Calculations on cubic CaCd$_{3}$F$_{8}$ (space group #221) with r2SCAN yield a nearest-neighbour Ca–F distance of 2.34 angstrom and a nearest-neighbour Cd–F distance of 2.34 angstrom.